DFT results

[r2SCAN] GdLa2B10O19 (C2, #5): ΔE_hull = 42 meV/atom, energy of cohesion = 6.88 eV per atom, theoretical density = 4.27 g/cm³
[r²SCAN+U] LiAcNpO5 (lithium actinium neptunium oxide) (C2/c, #15): ΔE_hull = 0.0 meV/atom, theoretical density = 7.52 g/cm³
[r²SCAN+U] Ba2MnUO6 (barium manganese uranium oxide) (Fm-3m, #225): ΔE_hull = 0.0 meV/atom, theoretical density = 7.22 g/cm³
[r2SCAN] Li2HgRhF8 (lithium mercury rhodium fluoride) (Cmmm, #65): ΔE_hull = 42 meV/atom, energy of cohesion = 3.52 eV per atom, theoretical density = 5.25 g/cm³, formation energy per atom including spin-orbit coupling = -2.179 eV per atom
[r2SCAN] double antiperovskite Na6OSI2: ΔE_hull = 25 meV/atom, energy of cohesion = 2.85 eV per atom, theoretical density = 3.00 g/cm³, formation energy per atom including spin-orbit coupling = -1.371 eV per atom
[r2SCAN] Sr2ScO3Cl (P4/nmm): ΔE_hull = 0.0 meV/atom, energy of cohesion = 5.82 eV per atom, theoretical density = 4.29 g/cm³
[r²SCAN+rVV10] lithium iodide (P63/mmc, #194): ΔE_hull = 0.0 meV/atom, energy of cohesion = 2.90 eV per atom, theoretical density = 4.21 g/cm³, formation energy per atom including spin-orbit coupling = -1.349 eV per atom; vs measured: LiI (Fm-3m): cohesive energy 128 kcal/mol, density 4.06 g/cm³ (298 K), formation enthalpy -64.8 kcal/mol, or -1.41 eV/atom (single crystal, 298 K)
[r²SCAN+U] VO2 (Cc): ΔE_hull = 80 meV/atom, theoretical density = 4.05 g/cm³; vs measured: VO2 (monoclinic, P21/c): density 4.65 g/cm³ (X-ray density)
[r2SCAN] GeB2S4 (Cccm, #66): ΔE_hull = 125 meV/atom, energy of cohesion = 4.33 eV per atom, theoretical density = 3.10 g/cm³
[r²SCAN+U+rVV10] Rb2CuBrCl3 (Aea2): ΔE_hull = 2 meV/atom, theoretical density = 3.48 g/cm³
[r²SCAN+rVV10] NaInPaBr6 (sodium indium protactinium bromide) (P-31c, #163): ΔE_hull = 22 meV/atom, energy of cohesion = 3.66 eV per atom, theoretical density = 4.38 g/cm³, formation energy per atom including spin-orbit coupling = -1.488 eV per atom
[r²SCAN+rVV10] Sc2O2IBr (C2/m, #12): ΔE_hull = 0.0 meV/atom, energy of cohesion = 5.80 eV per atom, theoretical density = 4.36 g/cm³, formation energy per atom including spin-orbit coupling = -2.956 eV per atom
[r2SCAN] La3CuAl2O9 (lanthanum copper aluminum oxide) (P-3m1, #164): ΔE_hull = 45 meV/atom, energy of cohesion = 6.35 eV per atom, theoretical density = 6.78 g/cm³
[r²SCAN+rVV10] C14H14I2N2O2Pt (P21/c): ΔE_hull = 219 meV/atom, energy of cohesion = 4.87 eV per atom, theoretical density = 2.85 g/cm³, formation energy per atom including spin-orbit coupling = -0.150 eV per atom
[r²SCAN+rVV10] rhodium(III) iodide (C2/m, #12): ΔE_hull = 0.0 meV/atom, energy of cohesion = 2.90 eV per atom, theoretical density = 6.17 g/cm³, formation energy per atom including spin-orbit coupling = -0.342 eV per atom; vs measured: density 6.4 g/cm³, formation enthalpy -40 kcal/mol, or -0.434 eV/atom (298 K)
[r²SCAN+rVV10] ZnGa2TeSe3 (P1): ΔE_hull = 13 meV/atom, energy of cohesion = 3.29 eV per atom, theoretical density = 5.33 g/cm³, formation energy per atom including spin-orbit coupling = -0.666 eV per atom
[r2SCAN] Ba2NpF8 (barium neptunium fluoride) (C2/m, #12): ΔE_hull = 1 meV/atom, energy of cohesion = 5.54 eV per atom, theoretical density = 6.43 g/cm³, formation energy per atom including spin-orbit coupling = -4.135 eV per atom
[r2SCAN] Na3Ca2AuO6 (C2/m): ΔE_hull = 0.0 meV/atom, energy of cohesion = 4.13 eV per atom, theoretical density = 4.77 g/cm³, formation energy per atom including spin-orbit coupling = -1.831 eV per atom
[r²SCAN+rVV10] C4H8BF4LiO (P21/c): ΔE_hull = 101 meV/atom, energy of cohesion = 4.54 eV per atom, theoretical density = 1.62 g/cm³
[r2SCAN] eakerite (Ca2Al2SnSi6O18(OH)2·2H2O): ΔE_hull = 0.0 meV/atom, energy of cohesion = 5.65 eV per atom, theoretical density = 2.89 g/cm³, formation energy per atom including spin-orbit coupling = -2.597 eV per atom; vs measured: density 2.931 g/cm³ (eakerite, single crystal, calculated from X-ray cell)
[r²SCAN+rVV10] Cs2Nd2PaS6 (cesium neodymium protactinium sulfide) (C2/m, #12) (remark: 4f levels left out): ΔE_hull = 19 meV/atom, theoretical density = 4.47 g/cm³, net magnetic moment excluding 4f moments = 1 μB per formula unit, formation energy per atom including spin-orbit coupling = -2.060 eV per atom
[r²SCAN+rVV10] NaTlMgBr4 (sodium thallium magnesium bromide) (P21/m, #11): ΔE_hull = 76 meV/atom, energy of cohesion = 3.06 eV per atom, theoretical density = 4.37 g/cm³, formation energy per atom including spin-orbit coupling = -1.426 eV per atom
[r²SCAN+rVV10] C16H16N2OS (P-1, #2): ΔE_hull = 155 meV/atom, energy of cohesion = 5.00 eV per atom, theoretical density = 1.39 g/cm³
[r²SCAN+rVV10] NaTl3Np3S8 (sodium thallium neptunium sulfide) (R-3m, #166): ΔE_hull = 72 meV/atom, energy of cohesion = 4.52 eV per atom, theoretical density = 6.51 g/cm³, formation energy per atom including spin-orbit coupling = -1.316 eV per atom